Simulation summary

* monoclinic rubidium cobalt chromium fluoride (RbCoCrF6) in C2/m: r²SCAN+U me* along c 0.82 m0
* monoclinic thallium lanthanum thulium telluride (Tl3LaTm2Te6) in C2/m: r²SCAN+rVV10 electron effective mass me* along the a direction 0.40 m0, electron effective mass along the b axis 0.74 m0, conduction-band effective mass normal to the (001) plane 2.1 m0
* ZrW2O8 in C2/m: r²SCAN+rVV10 effective mass of electrons at an angle of 2° to the crystallographic a axis 0.67 m0, electron effective mass along the b axis 0.96 m0, electron effective mass in a direction tilted 2 degrees from the perpendicular to the ab plane 9.1 m0
* hexagonal Ba6EuCl2F12 in P-6: r2SCAN electron eff. mass (ab plane) 0.80 m0, me* along c 0.50 m0
* orthorhombic NaBi3O4At2 in Amm2: r2SCAN electron effective mass along the b axis 0.29 m0, electron effective mass me* along the a direction 0.30 m0, me* along c 1.2 m0
* rhombohedral Cs3NbOS3 in R3m: r²SCAN+rVV10 electron eff. mass (ab plane) 1.4 m0, me* along c 4.4 m0
* orthorhombic Cs2PO3F in Pnma: r2SCAN electron effective mass me* along the a direction 0.42 m0, electron effective mass along the b axis 0.48 m0, me* along c 0.49 m0
* triclinic lanthanum iron gallium oxide (La4FeGa3O12) in P-1: r²SCAN+U effective mass of electrons in the [110] direction 5.7 m0
* orthorhombic NO3Br in P2_12_12_1: r²SCAN+rVV10 me* along c 0.24 m0, electron effective mass along the b axis 7.2 m0, electron effective mass me* along the a direction 11 m0
* orthorhombic Li(NH3)2NH2 in C222_1: r²SCAN+rVV10 electron effective mass along the b axis 0.44 m0, me* along c 0.52 m0, electron effective mass me* along the a direction 0.54 m0
* monoclinic barium hafnium tungsten nitride (BaHfWN4) in P2_1/m: r2SCAN electron effective mass along the b axis 0.76 m0, effective electron mass at 7° to the [10−1] direction 2.1 m0, effective electron mass at 22° to the [101] direction 5.8 m0
* monoclinic rubidium lead tantalum oxide (RbPbTaO4) in P2_1/m: r2SCAN electron effective mass me* along the a direction 0.55 m0, electron effective mass along the b axis 0.72 m0
* triclinic NaDyP2S6 in P-1: r2SCAN effective electron mass at 6° to the [01−1] direction 0.68 m0, CB effective mass me* at 17° from the a* direction 1.5 m0, effective electron mass at 15° to the [111] direction 1.8 m0
* triclinic C5H6F6O2 in P1: r²SCAN+rVV10 effective electron mass at 15° to the [1−11] direction 0.85 m0, effective mass of electrons at an angle of 17° to the crystallographic a axis 0.89 m0, effective electron mass at 14° to the [011] direction 6.1 m0
* monoclinic thallium thulium protactinium sulfide (Tl2Tm2PaS6) in C2/m: r²SCAN+rVV10 electron effective mass along the b axis 1.5 m0, electron effective mass me* along the a direction 1.7 m0, conduction-band effective mass normal to the (001) plane 2.4 m0
* monoclinic TlBS3 in Cc: r2SCAN electron effective mass in a direction tilted 10 degrees from the perpendicular to the ab plane 0.37 m0, electron effective mass along the b axis 0.47 m0, effective mass of electrons at an angle of 10° to the crystallographic a axis 1.0 m0
* monoclinic RbAsSe3 in P2_1: r²SCAN+rVV10 CB effective mass me* at 19° from the a* direction 0.36 m0, electron effective mass along the b axis 0.45 m0, electron effective mass at 19° from the c axis 1.1 m0
* monoclinic Rb2Ba3Cu2Sb2S10 in C2/m: r²SCAN+rVV10 electron effective mass along the b axis 0.66 m0, electron effective mass in a direction tilted 13 degrees from the perpendicular to the ab plane 1.2 m0, effective mass of electrons at an angle of 13° to the crystallographic a axis 2.7 m0
* triclinic bismuth gold fluoride (Bi2Au5F21) in P-1: r2SCAN electron effective mass at 16° from the c axis 1.3 m0, conduction-band effective mass at 20° to the b direction 3.7 m0, CB effective mass me* at 13° from the a* direction 8.0 m0
* monoclinic CsK3Sb2O5 in Cm: r2SCAN electron effective mass along the b axis 1.6 m0, effective electron mass at 8° to the [101] direction 1.8 m0, effective electron mass at 22° to the [10−1] direction 2.5 m0
* rhombohedral cadmium chromium tin oxide (CdCr2SnO6) in R3: r²SCAN+U electron eff. mass (ab plane) 0.46 m0, me* along c 0.47 m0
* triclinic C22H12Cl2N2O in P-1: r²SCAN+rVV10 effective electron mass at 7° to the [1−10] direction 2.5 m0, effective electron mass at 24° to the [11−1] direction 12 m0, electron effective mass at 18° from the c axis 15 m0
* monoclinic CrPa(PO4)2 in C2/m: r²SCAN+U electron effective mass along the b axis 30 m0, effective mass of electrons at an angle of 5° to the crystallographic a axis 41 m0
* manganotapiolite (MnTa2O6): r²SCAN+U electron eff. mass (ab plane) 3.4 m0, me* along c 0.99 m0